First-principles data

1. strontium cerate (Pnma, no. 62), at a temperature of 300 K: r2SCAN meta-GGA κ_lat 2.3 W m⁻¹ K⁻¹, isotopically pure lattice thermal conductivity 2.3 W m⁻¹ K⁻¹, κ_ph with boundary scattering for 100 nm grains 1.8 W m⁻¹ K⁻¹, phonon thermal diffusivity 1.0 mm²/s, isochoric volumetric heat capacity 2.26 MJ/(m³ K), anharmonic phonon line width in % of frequency (heat-capacity-weighted average) 4.9
2. Fr2SiAs2 (Ibam, no. 72): r²SCAN+rVV10 calculated electronic band gap 1.2 eV
3. Fe2Mn3Pt2Ni (Pmm2): DFT (PBEsol) near-Fermi-level density of states (DOS, window half-width ≈ 0.2 eV) 1.053 states/eV per atom, spin polarization near the Fermi level 19.82 %, highest spin moment of any atom 2.837 μB
4. Y2AgZn3Ga4 (P-4m2, no. 115): r2SCAN meta-GGA zz component of the Y electric-field-gradient tensor in its principal axis system 4.03 ×10²¹ V/m², Y quadrupolar asymmetry parameter η_Q 0.12, zz component of the Ag electric-field-gradient tensor in its principal axis system -3.29 ×10²¹ V/m², Ag quadrupolar asymmetry parameter η_Q 0.00
5. normal spinel magnesium orthotitanate (Fd-3m, no. 227), aluminum substituting for magnesium, in the growth environment that most promotes this defect: r²SCAN with HSE06 band edges (remark: further charges may be stable) defect formation energy with E_F halfway between the VBM and CBM -0.86 eV
6. chalcopyrite zinc silicon phosphide (I-42d, no. 122), (101) surface plane: r2SCAN meta-GGA surface energy 1.1 J/m²
7. PtAg5 (Cm): r2SCAN meta-GGA density of states at the Fermi level with spin-orbit coupling 0.32 per eV per atom
8. C4H11NO6P2 (P-1, no. 2): r²SCAN+rVV10 mean net atomic charge of C from Bader analysis -0.16 e, mean net atomic charge of H from Bader analysis 0.31 e, mean net atomic charge of P from Bader analysis 3.66 e, mean net atomic charge of O from Bader analysis -1.50 e, mean net atomic charge of N from Bader analysis -1.10 e
9. molybdenum tetraboride (R-3m, no. 166): r²SCAN+rVV10 average surface energy of the equilibrium crystal shape 2.87 J/m², largest {hkl} Wulff area fraction 45 %, flatness of the equilibrium crystal shape 1, Wulff shape elongation 1.14, ECS sphericity 0.92, formation energy of a 5 nm nanoparticle -0.035 eV atom⁻¹
10. La6Cu7ScO14 (R-3, no. 148): r2SCAN meta-GGA volume 17 Å³ per atom
11. kravtsovite (PdAg2S): r2SCAN meta-GGA zz component of the Ag electric-field-gradient tensor in its principal axis system 6.54 ×10²¹ V/m², Ag quadrupolar asymmetry parameter η_Q 0.41, zz component of the S electric-field-gradient tensor in its principal axis system 2.96 ×10²¹ V/m², S quadrupolar asymmetry parameter η_Q 0.83, S quadrupolar coupling magnitude 4.97 MHz, max. NQR freq. (S) 2.75 MHz
12. ScW2Al4 (I4/mmm, no. 139): SevenNet-0 (machine-learned potential) (remark: without LO-TO splitting) highest-frequency Γ mode without LO–TO splitting 344 cm^-1
13. Hf2TiNi3PdAs4 (Pm, no. 6): r2SCAN meta-GGA ρ × λ (worst axis) 186 ×10⁻¹⁶ Ω m²
14. baddeleyite-type hafnia, zirconium substituting for hafnium paired with strontium substituting for hafnium: PBE0 (remark: the host may rearrange around Sr_Hf–Zr_Hf(+1); the host may rearrange around Sr_Hf(+1)) pair binding energy (Sr_Hf⁺ + Zr_Hf⁰ -> (Sr_Hf–Zr_Hf)⁺, isolated defects minus complex) -0.33 eV
15. NiGe3P4 (I-42m, no. 121): r2SCAN meta-GGA bulk modulus divided by modulus of rigidity 1.55, speed of longitudinal sound waves 6.24 km/s, transverse wave speed c_T 3.67 km/s, average acoustic velocity 4.07 km/s, characteristic Debye temperature Θ 455 K, κ_min 1.1 W m⁻¹ K⁻¹
16. TeS (P1, no. 1): r²SCAN+rVV10 elastic tensor component C11 25.9 GPa, elastic tensor component C12 10.4 GPa, elastic tensor component C13 20.0 GPa, elastic tensor component C22 21.0 GPa, elastic tensor component C23 20.6 GPa, elastic tensor component C33 76.4 GPa
17. MgZnSnF6 (P312, no. 149): r2SCAN meta-GGA elastic tensor component C11 123 GPa, elastic tensor component C12 69.4 GPa, elastic tensor component C13 60.5 GPa, elastic tensor component C33 81.3 GPa, elastic tensor component C44 32.5 GPa, elastic tensor component C15 -11.8 GPa
18. NiPd3Sb2 (Ibam, no. 72): r2SCAN meta-GGA zz component of the Ni electric-field-gradient tensor in its principal axis system 1.39 ×10²¹ V/m², Ni quadrupolar asymmetry parameter η_Q 0.05, Ni quadrupolar coupling magnitude 5.45 MHz, max. NQR freq. (Ni) 2.73 MHz, zz component of the Sb electric-field-gradient tensor in its principal axis system -8.35 ×10²¹ V/m², Sb quadrupolar asymmetry parameter η_Q 0.08
19. LiZrO(PO4) (C2/c): r2SCAN meta-GGA mean net atomic charge of Li from Bader analysis 0.91 e, mean net atomic charge of Zr from Bader analysis 2.77 e, mean net atomic charge of P from Bader analysis 3.90 e, mean net atomic charge of O from Bader analysis -1.52 e
20. RhAuZn4 (Immm, no. 71): r2SCAN meta-GGA rhodium 4d occupation number per atom 8.8, centre of gravity of the occupied Rh 4d states with respect to the Fermi energy -2.40 eV, gold 5d occupation number per atom 9.7, centre of gravity of the occupied Au 5d states with respect to the Fermi energy -5.38 eV, zinc 3d occupation number per atom 10, centre of gravity of the occupied Zn 3d states with respect to the Fermi energy -7.91 eV
21. BaAg2Sb2 (P4/nmm, no. 129): r²SCAN+rVV10 intraband plasma frequency 4.20 eV, rms electron group velocity at E_F 7.37 ×10⁵ m/s, electrical resistivity times electron MFP 22.2 ×10⁻¹⁶ Ω m², minimum unscreened plasma frequency 2.06 eV, ħω_p (max) 4.93 eV, product of resistivity and electron mean free path along the most favourable axis 16.7 ×10⁻¹⁶ Ω m²
22. ordered ScPtGe0.5Si1.5 (Cm, no. 8): r2SCAN meta-GGA ⟨ε_2^inter⟩ (800–2500 nm) 28
23. C21H15FO2 (P21): r²SCAN+rVV10 mean net atomic charge of C from Bader analysis 0.10 e, mean net atomic charge of H from Bader analysis 0.07 e, mean net atomic charge of O from Bader analysis -1.16 e, mean net atomic charge of F from Bader analysis -0.70 e
24. Pd3Pt4Ge (I4/mmm, no. 139): r2SCAN meta-GGA spectral width of the hyperbolic regime 0.00 eV, ⟨ε_2^inter⟩ (800–2500 nm) 76
25. EuNpO4 (C2/c): r²SCAN+U convex hull distance ΔE_hull 0.0 meV/atom, ρ_calc 9.35 g/cm3
26. MgCrRh6 (P4/mmm, no. 123): r²SCAN+SOC anisotropy constant K -0.19 MJ/m³, magnetocrystalline energy -0.13 meV per magnetic atom
27. Mn5Ru (C2/m, no. 12): r2SCAN meta-GGA manganese 3d occupation number per atom 5.6, centre of gravity of the occupied Mn 3d states with respect to the Fermi energy -3.34 eV, ruthenium 4d occupation number per atom 7.7, centre of gravity of the occupied Ru 4d states with respect to the Fermi energy -2.41 eV
28. LaAgSeS (R-3m): r²SCAN and r²SCAN+rVV10 clamped-ion dielectric permittivity ε(∞) 7.27, ionic dielectric constant 9.86, index of refraction 2.70, birefringence 0.028, electronic zero-frequency reflectivity R(0) 0.211, electronic polarizability 16.3 Å³ per formula unit
29. NaLa2TaO6 (P21/c, no. 14), (100) plane strained biaxially by +0.8%: r2SCAN meta-GGA maximum distance from La to its first-shell neighbors 2.848 Å, ε_⊥ (normal to the (100) plane) -0.565 %
30. Zr2ON2 (P1, no. 1): r2SCAN meta-GGA effective mass of holes at an angle of 17° to [11−1] 1.3 m₀, m_h* (19° from b*) 1.5 m₀, effective mass of holes at an angle of 6° to [101] 3.2 m₀
31. Mg2GeSiO6 (Cc), +2.4% uniaxial strain along [001], other dimensions held: r²SCAN+rVV10 calculated electronic band gap 4.0 eV
32. Y2Rh2Ir3B4 (Fmmm, no. 69): r2SCAN meta-GGA elastic tensor component C44 90.2 GPa, elastic tensor component C55 99.8 GPa, elastic tensor component C66 106 GPa